Hf<sub>3</sub>S<sub>2</sub>Se<sub>2</sub>Te<sub>2</sub> (space group P3m1), -0.75% biaxial strain in the (0001) plane by rVV10 => D(E) averaged from about 0.2 eV below to about 0.2 eV above E<sub>F</sub> 0.241 states/eV per atom, strain energy 1.139 meV/atom, average in-plane stress (σ<sub>xx</sub> + σ<sub>yy</sub>)/2 (tensile > 0) -0.823 GPa
Al<sub>3</sub>CuRu<sub>2</sub> (space group Cmmm) by optB88-vdW => D(E) averaged from about 0.2 eV below to about 0.2 eV above E<sub>F</sub> 0.329 states/eV per atom
LaScGa4 (space group P6/mmm) by r2SCAN+SOC => D(E) averaged from about 0.2 eV below to about 0.2 eV above E<sub>F</sub> 0.573 states/eV per atom
AlZn<sub>2</sub>Ca (space group R-3m) by rev-vdW-DF2 => D(E) averaged from about 0.2 eV below to about 0.2 eV above E<sub>F</sub> 0.445 states/eV per atom, Fermi velocity averaged over the Fermi surface 7.010 10⁵ m/s